crystal; symmetry; method; result
Cs3Lu2Cl9; R-3c; r2SCAN+rVV10 shifted to the HSE06 gap; "static refractive index n(0) 1.72; clamped-ion dielectric permittivity ε(∞) 2.96; optical constant n at 589 nm 1.74; optical anisotropy Δn in the long-wavelength limit 0.014; birefringence value (Δn) at λ = 589 nm 0.016; constringence 46"
cubic IrTiLiSi; F-43m, No. 216; r2SCAN+D3(BJ)-ATM; ε(0) 28.1
Rb2CdGeTe4; I-42m; r2SCAN+rVV10 shifted to the HSE06 gap; "calculated absorption onset relative to the band gap 0.68 eV; direct absorption edge (α = 10 μm⁻¹) 2.39 eV; absorption coefficient at 589 nm from direct transitions 1.9 per μm; maximum theoretical PV efficiency for a 0.5-micrometer-thick absorber (direct absorption only) 15.5 %"
orthorhombic Zn2Cu3Ni3; Pmmm, No. 47; r²SCAN; "G 68.1 GPa; Young's modulus 181 GPa; ν 0.33; mass per unit volume 9.09 g/cm^3; bulk modulus under hydrostatic loading 174 GPa; Ranganathan–Ostoja-Starzewski anisotropy index 2.2"